Simulation summary

Task: estimate the r2SCAN result for LaPdAl (space group P6̄2m, no. 189).
Answer: spectral position of the reflectivity minimum 620 nm and minimum reflectance of the dip 53 %

Task: estimate the HSE06 result for Co₄InO₈ (space group C2/m, no. 12).
Answer: size of the largest magnetic moment inside any cobalt atomic sphere 0.92 μ_B